Calculated properties

rhombohedral cesium trichlorogermanate by HSE06 hybrid DFT → X-point cost of antiphase displacements of neighbouring chains from HSE06 0.26 eV/Å², HSE06 cost of alternation along a chain (X) 7.1 eV/Å², lowest tilt-mode force constant (HSE06) 0.25 eV/Å² for each anion that moves